DFT results

* MnZn3Te4 [P-42m, tetragonal]: PBEsol+DMFT largest long-lived d-shell local moment in the paramagnetic state 4.768 μ_B, highest instantaneous on-site magnetic moment of the d electrons 4.794 μ_B
* amorphous (SiO2)0.798(Al2O3)0.093(GeO2)0.109: r2SCAN+rVV10 (remark: a learned potential made the glass; the cells have voids; this method failed its lab check; its conductivities tend to be low) κ_AF(100 K) 0.441 W m⁻¹ K⁻¹, κ_AF(150 K) 0.607 W m⁻¹ K⁻¹, κ_AF(200 K) 0.720 W m⁻¹ K⁻¹, κ_AF(250 K) 0.801 W m⁻¹ K⁻¹, κ_AF(400 K) 0.945 W m⁻¹ K⁻¹, κ_AF(500 K) 0.997 W m⁻¹ K⁻¹